We ran r2SCAN on Ag2CdSiSe4 (I-42m) and found that its volume of the unit cell is 410.9 Å³ and its number of atoms in the cell is 16.